Computed values

formula  symmetry  functional  result
rhombohedral BaGe7P12  No. 148  r2SCAN meta-GGA  implicit (volume expansion) part of the temperature derivative of the energy gap at 300 K -0.01 meV/K; lattice expansion contribution to the zero-point renormalization of the band gap -2 meV; implicit (lattice dilation) shift of E_g at 300 K from its static-lattice value -4 meV
tetragonal ordered Ga0.5Al0.5Sb  No. 122  r2SCAN meta-GGA  temperature derivative of the energy gap at 300 K -0.33 meV/K; zero-point renormalization of the band gap -44 meV; total bandgap shift (zero-point + thermal) at 300 K -115 meV; thermal shift of the energy gap on going from 0 to 300 K -71 meV; average electronic dielectric constant 12.20
Ca4Al6O13  I-43m  r2SCAN meta-GGA  phonon-induced slope of E_g(T) at 300 K without thermal expansion -0.80 meV/K; fixed-lattice el-ph contribution to ΔE_g(ZPR) -821 meV; electron-phonon renormalization of the band gap at 300 K (fixed lattice) -976 meV
ordered Hf0.5Zr0.5O2  No. 2  r2SCAN meta-GGA  phonon-induced slope of E_g(T) at 300 K without thermal expansion -0.47 meV/K; fixed-lattice el-ph contribution to ΔE_g(ZPR) -483 meV; electron-phonon renormalization of the band gap at 300 K (fixed lattice) -552 meV